Calculated properties

Crystal & Space group & Functional & Remark & Result \\
\hline
La5Si2Sb & I4/mcm & DFT-r2SCAN & metallic, and in good metals electrons carry most of the heat & Pugh ratio (K/G) 2.09; longitudinal elastic wave velocity (vl) 3.77 km/s; vt 2.04 km/s; mean sound velocity vm 2.27 km/s; Debye characteristic temperature 217 K; lower limit of lattice thermal conductivity 0.45 W/(m K) \\
GeSeTe & Immm & DFT (LDA) & - & DOS near EF (about ±0.2 eV) 0.291 states/eV per atom \\
GdMg2Ni9 & R-3m & DFT-r2SCAN & - & distance between nearest nickel atoms 2.38 angstrom; minimum gadolinium–nickel bond distance d_min 2.78 angstrom; minimum magnesium–nickel bond distance d_min 2.78 angstrom \\
Fe2TaAl & P3m1 & DFT-r2SCAN & - & modulus of rigidity 97 GPa; Young's modulus E 247 GPa \\
Y4BiAsTe2 & P2/m & r2SCAN+rVV10 & - & mean atomic volume 28.4 Å³/atom \\
glassy boron potassium silicon oxide (K/(B+K+Si) = 0.18, Si/(B+K+Si) = 0.16) & - & r2SCAN+rVV10 & a learned potential made the glass & dielectric constant (electronic part) 2.22; static permittivity εs 5.07 \\
Zr2Si(101) (I4/mcm) deposited on Ti2GaC(0001) (P63/mmc) & - & r2SCAN+rVV10 & - & work of interfacial separation 3.56 J/m2; minimum interfacial distance 2.59 angstrom; work function difference (Zr2Si minus Ti2GaC) -1.52 eV \\
TbHP4O12 & P21/c & DFT-HSE06 & 4f levels left out & calculated Eg^dir 7.73 eV \\